DFT results

## Na2CrCl4 (Pbam)
DFT-PBE results
magnetic moment: 0.57 μ_B/atom

## ScB$_{2}$C$_{2}$ (P4/mbm, no. 127)
DFT (LDA) results
min. optical phonon freq. at Γ (imag. as negative): 188.2 cm-1

## Hg$_{3}$Ge$_{3}$Si$_{5}$O$_{17}$ (P1, no. 1)
DFT-r2SCAN results
E$_{hull}$ (compound itself excluded from the hull): 43 meV atom⁻¹

## CoCu$_{4}$ (R-3m, no. 166)
DFT-r2SCAN results
calculated VBM–CBM gap: 0.00 eV

## antifluorite Li$_{2}$S, +3% shear deformation between [110] and [001]
revPBE results
min. optical phonon freq. at Γ (imag. as negative): 288.8 cm-1

## Li$_{2}$SnGeS$_{4}$ (Cm, no. 8)
r²SCAN+rVV10 results
E$_{hull}$ (compound itself excluded from the hull): 16 meV atom⁻¹

## MgHgSeTe (R3m)
DFT-PBEsol results
remark: without LO-TO splitting
top zone-centre optical mode: 248 cm-1

## LaHBr$_{2}$ (P6$_{3}$/mmc, no. 194)
optB86b-vdW results
formation enthalpy: -1.66 eV/atom

## SrCrSb (P4/nmm, no. 129)
DFT-r2SCAN results
mass density: 5.23 g/cc
E$_{hull}$ (compound itself excluded from the hull): 78 meV atom⁻¹
E$_{coh}$: 3.31 eV/atom

## Ti$_{2}$AgAl (P3m1, no. 156)
DFT-PBEsol results
elastic tensor component C$_{33}$: 243.1 GPa
elastic tensor component C$_{44}$: 52.82 GPa
unscreened plasma energy averaged over polarisation directions: 2.619 eV
in-plane Drude plasma frequency: 3.113 eV
intraband plasma frequency ω$_{p}$ (E ∥ c): 1.093 eV
direction-averaged ρλ: 23.02 10⁻¹⁶ Ω m²

## Ca$_{3}$AsO (Pm-3m, no. 221)
DFT-r2SCAN results
mass density: 3.44 g/cc
E$_{coh}$: 4.17 eV/atom
density of states at the Fermi level: 0.50 per eV per atom

## BaLaGaO$_{4}$ (I4mm, no. 107)
r²SCAN, for one domain at 0 K results
magnitude of d$_{33}$ along [001]: 1.2 pC/N